Computed values

Within r²SCAN, MgZr₃Zn₄ intermetallic [I4/mmm] is found to have an ε_2^inter(0.5 eV) of 53, an ε_2^inter(0.75 eV) of 36, an ε_2^inter(1 eV) of 28, an ε_2^inter(1.25 eV) of 28, an ε_2^inter(1.5 eV) of 24 and an ε_2^inter(2 eV) of 22.
Within r2SCAN+rVV10, potassium calcium ruthenium chloride (KCaRuCl₆) [P3̄1c] is found to have a density of states effective mass for electrons of 12 mₑ, a N_c at room temperature of 1.1e+21 per cm³, an E(next same-spin CB) − E(lowest CB) of 0.00 eV, a hole effective mass of 16 mₑ, a hole DOS mass m_dh of 12 mₑ and a 300 K effective density of valence-band states N_V of 9.9e+20 per cm³.